[HSE06] Sr2AmRuO6 (P21/c): calculated Eg = 1.25 eV
[HSE06] BeZn3S4 (P-43m, #215): calculated Eg = 4.04 eV